SrNi2Ga5 (Immm, #71); r2SCAN; cell volume (Z = 2): 274.3 Å³; volume per atom: 17.14 Å³
Ta2Nb3WC6 (P3m1); r2SCAN; unit cell volume: 132.6 Å³; number of formula units Z: 1